Computed values

KRbU2O6 in Fm-3m by PBEsol (remark: other calculations of this phase find no net moment) -> net moment m per formula unit 2.0 Bohr magnetons
Ca2Mn12P7 in P-6 by r2SCAN -> total spin moment 2.08 μB/formula unit
Co4Pd3Mn2 in C2/m by PBEsol (remark: another spin order may be lower) -> total magnetic moment 14.69 μB per formula unit
Pd3Au2Cd in Cmmm by r2SCAN -> total magnetic moment 0.00 μB per formula unit
Na8PdBi7Sb2 in Pmma by r2SCAN+rVV10 -> net moment per formula unit 0.00 μB
La2Zn6Ge3 in P-62m by r2SCAN -> net magnetic moment 0.00 μB/formula unit
MgSiTeO5 in P212121 by r2SCAN+rVV10 -> magnetic moment 0.00 μB/formula unit
K2Zn3As3 in P-62m by r2SCAN+rVV10 -> net moment 0.00 μB/formula unit
double perovskite Ca2FeOsO6 in P21/c by r2SCAN -> magnetic moment 2.0 μB per formula unit
Sr2IrNiO6 in I4/m by LDA -> net magnetic moment 0.00 μB/formula unit
BaRu2O6 in P-31m by r2SCAN -> total spin moment 0.00 μB/formula unit
AcTe2S in Cmcm by rev-vdW-DF2 -> magnetic moment 0.00 μB per formula unit
Hf3VS8 in R-3m by HSE06+D3(BJ) (remark: doubtful; another spin order may be lower) -> net moment m per formula unit 1.00 Bohr magnetons
Sr2CoB6O12 in R-3 by PBE+U (remark: another spin order may be lower) -> magnetic moment per formula unit 3.00 μB
Sr7Cu8CoO16 in Cm by r2SCAN+U (remark: the magnetic order is undecided) -> magnetic moment 3.00 μB/formula unit
Sr2Mn4PbSi3 in Amm2 by PBEsol (remark: another spin order may be lower) -> magnetic moment per formula unit 7.67 μB